When tetragonal C8H24FeN2Se10Sn4 (space group I-4, no. 82) is calculated with r²SCAN+rVV10 shifted to the HSE06 gap, the refractive index at 589 nm (across c) is 2.54 and the refractive index at 589 nm (along c) is 2.43. We ran r²SCAN+rVV10 shifted to the HSE06 gap on K2USnSe4 (space group P2/m) and found that its refractive index at 589 nm (perpendicular to the ab plane) is 2.49, its refractive index at 589 nm (along b) is 3.17 and its refractive index at 589 nm (along a) is 3.21. When monoclinic dysprosium tungstate (Dy2W3O12) (space group C2/c, no. 15) is calculated with r²SCAN shifted to the HSE06 gap, the refractive index at 589 nm (along b) is 2.04, the refractive index at 589 nm (at 33° from a) is 2.08 and the refractive index at 589 nm (at 52° from c) is 2.11. When monoclinic Cd3AsI3 (space group Pm, no. 6) is calculated with r²SCAN+rVV10 shifted to the HSE06 gap, the refractive index at 589 nm (at 20° from a) is 2.54, the refractive index at 589 nm (along b) is 2.66 and the refractive index at 589 nm (at 20° from c) is 2.66.